Calculated properties

| crystal | symmetry | case | method | remark | result |
|---|---|---|---|---|---|
| w-AlN | - | complex of beryllium on the aluminum site and hafnium on the aluminum site (BeAl–HfAl) | r2SCAN | - | binding energy (positive means attraction) for Be_{Al}[0] + Hf_{Al}[+] → (Be_{Al}-Hf_{Al})[+] 0.18 eV; binding energy (positive means attraction) for Be_{Al}[-] + Hf_{Al}[+] → (Be_{Al}-Hf_{Al})[0] 0.74 eV; binding energy (positive means attraction) for Be_{Al}[-] + Hf_{Al}[0] → (Be_{Al}-Hf_{Al})[-] 0.29 eV |
| InGaZnO4 | P2/m | complex of hafnium on the indium site and a fluorine interstitial (Hf_{In}–F_{i}), ordered mixed crystal | HSE06 | Hf_In–F_i(+2) can rearrange into a lower defect; Hf_In–F_i can rearrange into a lower defect; F_i(+1) can rearrange into a lower defect; F_i can rearrange into a lower defect | binding energy (positive means attraction) for Hf_{In}[+] + F_{i}[+] → (Hf_{In}-F_{i})[2+] 0.01 eV |
| alpha-SnO | P4/nmm | complex of potassium on the tin site and a hydrogen interstitial (K_{Sn}–H_{i}) | HSE06 | - | binding energy (positive means attraction) for Fermi energy at the valence band edge 0.58 eV; binding energy (positive means attraction) for Fermi energy at mid-gap 0.58 eV; binding energy (positive means attraction) for Fermi energy at the conduction band edge 0.58 eV; binding energy (positive means attraction) for neutral defects 1.19 eV |
| MgO | Fm-3m | magnesium divacancy (VMg–VMg) | r2SCAN | the host may rearrange around v_Mg–v_Mg(+1); a lower state of v_Mg–v_Mg(+1) may be missing | binding energy (positive means attraction) for Va_{Mg}[0] + Va_{Mg}[+] → (Va_{Mg}-Va_{Mg})[+] 0.24 eV |